{"formula": "InGa3O6", "sg": "R3", "xc": "DFT-PBEsol", "unit cell volume (hexagonal axes) [Å³]": 312.9, "number of atoms in the cell": 30}
{"formula": "Rb4OBr2", "sg": "I4/mmm, tetragonal", "xc": "DFT-HSE06", "unit cell volume (Z = 2) [Å³]": 522.2, "volume per atom [Å³]": 37.30}